DFT results

compound; symmetry; theory; remark; result
Ga₃AgAsPSe₂; P1; DFT-HSE06; -; unit-cell volume (24 atoms) 558.8 Å³
FeCoAs2; Pmc21; DFT-r2SCAN; -; "unit-cell volume (8 atoms) 109.4 Å³; volume per atom 13.68 Å³"
InAg₄Au; Cmmm; DFT-PBEsol; -; unit cell volume (12 atoms) 209.0 Å³
Bi₂Mn₂Ba; Pnma; r2SCAN+rVV10; -; "conventional cell volume (Z = 4) 605.0 Å³; volume per atom 30.25 Å³"
TiZrSSe₃; Pm; rev-vdW-DF2; -; "unit cell volume (6 atoms) 135.9 Å³; volume per atom 22.65 Å³"
Ta2CrCo3; R-3m; SevenNet-0 (machine-learned potential); -; "unit-cell volume (hexagonal axes) 232.8 Å³; number of atoms in the cell 18"
AuYOS; Cmme; OFR2; -; volume of the unit cell (16 atoms) 275.3 Å³
bismuth pyrotitanate (Bi₂Ti₂O₇); C2/m; DFT-PBEsol; -; "unit-cell volume (Z = 2) 324.4 Å³; volume per atom 14.75 Å³"
SnCdO₂; P4mm; rev-vdW-DF2; -; unit-cell volume (Z = 1) 69.61 Å³
MoCu₂Se₄; P-42m; DFT (LDA); -; "unit cell volume 157.1 Å³; number of atoms in the cell 7"
Al₂RuTi; F-43m; DFT-r2SCAN; -; conventional cell volume (Z = 4) 229.0 Å³
CsCl-type LaZn; Pm-3m; r2SCAN+SOC; -; "volume of the conventional unit cell (Z = 1) 52.87 Å³; volume per atom 26.43 Å³"
K₅P₃S₈; P1; HSE06+D3; -; cell volume V (Z = 1) 404.6 Å³
V₂Ti₂BaO₉; Pmmn; PBE+U; -; "unit cell volume 355.6 Å³; number of formula units Z 2"
NbMoGa6; P4/mmm; r2SCAN+rVV10; -; unit-cell volume (8 atoms) 121.6 Å³
VHf₃N₄; Pm-3m; r2SCAN+D3(BJ); not the ground state; cell volume V (8 atoms) 88.70 Å³
ZnCaSr; I4mm; DFT-r2SCAN; -; unit cell volume (Z = 2) 201.8 Å³
Mn₂PdAgAs₂; P-4m2; DFT-PBEsol; not the ground state; "conventional cell volume 96.10 Å³; number of formula units Z 1; volume per atom 16.02 Å³"
rhombohedral KNbO3; R3m; SevenNet-l3i5 (machine-learned potential); -; cell volume (hexagonal axes, Z = 3) 205.3 Å³
alpha-quartz germanium dioxide; P3₂21; MACE-MPA-0 (machine-learned potential); -; unit cell volume (9 atoms) 129.3 Å³
Si₅Ge₃; P-43m; DFT-PBEsol; -; "cell volume 167.5 Å³; number of formula units Z 1; volume per atom 20.94 Å³"
Heusler GaNbCo₂; -; DFT-r2SCAN; -; volume of the conventional unit cell (Z = 4) 207.8 Å³
SiC; P-6m2; GFN1-xTB (tight binding); -; "cell volume 46.66 Å³; number of atoms in the cell 4; volume per atom 11.66 Å³"
(CH₇N₄)(C₃H₂O₅N₅); P-1; r2SCAN+rVV10; -; "cell volume V 468.7 Å³; number of atoms in the cell 54"
AgTa₂₈Te₄Se₄; Cmmm; r2SCAN+rVV10; -; "conventional cell volume (Z = 2) 1489 Å³; volume per atom 20.12 Å³"
high-temperature monoclinic bismuth phosphate; -; r2SCAN+rVV10; -; "conventional cell volume 159.2 Å³; number of atoms in the cell 12"
CuPdHf; I4mm; DFT-PBEsol; -; "unit cell volume 93.73 Å³; number of formula units Z 2; volume per atom 15.62 Å³"
Yb₄GdO₄; I4/m; DFT-r2SCAN; -; "unit cell volume 282.2 Å³; number of formula units Z 2"
Co3PtSi4; R3; MACE-MPA-0 (machine-learned potential); -; cell volume V (hexagonal axes, Z = 3) 280.9 Å³
BaAg12; I4/mmm; DFT-r2SCAN; -; "conventional cell volume 516.1 Å³; number of atoms in the cell 26; volume per atom 19.85 Å³"
phenacite-type germanium nitride; -; r2SCANh; -; volume of the unit cell (Z = 2) 171.2 Å³
PtNbTe₄; P2/m; r2SCAN+rVV10; -; "cell volume V 164.5 Å³; number of formula units Z 1; volume per atom 27.42 Å³"